r2SCAN run on TiNb6Mo (#65) finished: V_zz(Ti) = -0.85 ×10²¹ V/m², electric field gradient asymmetry η at the titanium nucleus = 0.70, absolute value of eQV_zz/h at the titanium nucleus = 5.09 MHz, highest pure quadrupole resonance frequency of titanium = 1.03 MHz, V_zz(Mo) = 0.91 ×10²¹ V/m², electric field gradient asymmetry η at the molybdenum nucleus = 0.88
r2SCAN run on copper diphosphide (#15) finished: V_zz(Cu) = 6.06 ×10²¹ V/m², electric field gradient asymmetry η at the copper nucleus = 0.13, absolute value of eQV_zz/h at the copper nucleus = 32.2 MHz, highest pure quadrupole resonance frequency of copper = 16.2 MHz, V_zz(P) = -5.16 ×10²¹ V/m², electric field gradient asymmetry η at the phosphorus nucleus = 0.94
r2SCAN run on YScO2S (#11) finished: V_zz(Y) = 3.99 ×10²¹ V/m², electric field gradient asymmetry η at the yttrium nucleus = 0.36, V_zz(Sc) = 5.20 ×10²¹ V/m², electric field gradient asymmetry η at the scandium nucleus = 0.45, absolute value of eQV_zz/h at the scandium nucleus = 27.6 MHz, highest pure quadrupole resonance frequency of scandium = 5.80 MHz
r2SCAN run on Ag2Al2SeS3 (C2) finished: V_zz(Se) = -10.0 ×10²¹ V/m², electric field gradient asymmetry η at the selenium nucleus = 0.93
r2SCAN+rVV10 run on LiAg3Br4 (#121) finished: V_zz(Li) = 0.00 ×10²¹ V/m², V_zz(Br) = -5.60 ×10²¹ V/m², electric field gradient asymmetry η at the bromine nucleus = 0.00, absolute value of eQV_zz/h at the bromine nucleus = 41.8 MHz, highest pure quadrupole resonance frequency of bromine = 20.9 MHz
r2SCAN+U+rVV10 run on TlBiVCl6 (#163) finished: V_zz(Tl) = -2.58 ×10²¹ V/m², electric field gradient asymmetry η at the thallium nucleus = 0.00, V_zz(Bi) = 6.45 ×10²¹ V/m², electric field gradient asymmetry η at the bismuth nucleus = 0.02, absolute value of eQV_zz/h at the bismuth nucleus = 65.8 MHz, highest pure quadrupole resonance frequency of bismuth = 11.0 MHz
r2SCAN run on Y2Ni3AgGe4 (#115) finished: V_zz(Y) = 2.35 ×10²¹ V/m², electric field gradient asymmetry η at the yttrium nucleus = 0.30, V_zz(Ag) = -0.01 ×10²¹ V/m²
r2SCAN run on Zr7Co3 (#186) finished: V_zz(Co) = 7.97 ×10²¹ V/m², electric field gradient asymmetry η at the cobalt nucleus = 0.40, absolute value of eQV_zz/h at the cobalt nucleus = 80.9 MHz, highest pure quadrupole resonance frequency of cobalt = 17.1 MHz
r2SCAN run on Cr2TiS4 (#8) finished: V_zz(Ti) = -1.85 ×10²¹ V/m², electric field gradient asymmetry η at the titanium nucleus = 0.98, absolute value of eQV_zz/h at the titanium nucleus = 11.1 MHz, highest pure quadrupole resonance frequency of titanium = 2.12 MHz
r2SCAN run on CaAlB14 (#74) finished: V_zz(Ca) = 2.33 ×10²¹ V/m², electric field gradient asymmetry η at the calcium nucleus = 0.78, absolute value of eQV_zz/h at the calcium nucleus = 2.29 MHz, highest pure quadrupole resonance frequency of calcium = 0.459 MHz, V_zz(Al) = 3.91 ×10²¹ V/m², electric field gradient asymmetry η at the aluminum nucleus = 0.85
r2SCAN run on cubic europium titanium oxide finished: V_zz(Eu) = 0.00 ×10²¹ V/m², V_zz(Ti) = 0.00 ×10²¹ V/m², V_zz(O) = 0.35 ×10²¹ V/m², electric field gradient asymmetry η at the oxygen nucleus = 0.00, absolute value of eQV_zz/h at the oxygen nucleus = 0.215 MHz, highest pure quadrupole resonance frequency of oxygen = 0.065 MHz
r2SCAN run on BaPt2S3 (P41212) finished: V_zz(Ba) = 4.86 ×10²¹ V/m², electric field gradient asymmetry η at the barium nucleus = 0.37, absolute value of eQV_zz/h at the barium nucleus = 27.7 MHz, highest pure quadrupole resonance frequency of barium = 14.2 MHz